DFT results

With r²SCAN, we obtain for La3O4 (#166) a cell volume per atom of 18 Å3/atom.

With r²SCAN, we obtain for La2Ti3O9 (#2) an optical dielectric constant of 4.70, an ionic dielectric constant of 22.6, a refractive index n of 2.17, a n_max − n_min of 0.135, a reflectance R (hν < Eg) of 0.136 and an optical polarizability of 24.4 Å³ per formula unit.

With r²SCAN, we obtain for Ag3GeS4 (#121) a bulk modulus of 63 GPa.

Calculations on ordered Ta0.5Nb0.5ON (#12) with r²SCAN yield a single-crystal elastic constant C46 of -4.2 GPa.

With DFT-LDA, we obtain for Nb4W2CoNi (#166) (under biaxial strain of +1% in the (0001) plane) a cell volume per atom of 15 Å3/atom.

With r²SCAN+SOC, we obtain for CuAlSeS (#9) a cell volume per atom of 20 Å3/atom.

With HSE, we obtain for Cl on the O site (Cl_O) in Mg3Nb2O8 (#64) (crystallographic site 8f, atomic coordinates (0, 0.0, 0.24)) (remark: further charges may be stable) a (+/0) defect level above the top of the valence band of 4.92 eV and a donor ionization energy (+/0) of 1.19 eV.

With r²SCAN+rVV10 with HSE06 band edges, we obtain for cubic SrSe(100) deposited on rhombohedral RbTmO2(0001) (remark: 4f levels left out) a valence band discontinuity ΔEv (positive if higher in the film) of -2.39 eV and a conduction band discontinuity ΔEc (positive if higher in the film) of -4.56 eV.